Computed values

At the r2SCAN+rVV10 with HSE06 band edges level, P4/nmm PrSF(001) on P4/nmm LaSF(001) (remark: 4f levels left out) shows a valence band offset E_v(PrSF) − E_v(LaSF) of 0.257 eV and a conduction band offset E_c(PrSF) − E_c(LaSF) of -0.0189 eV.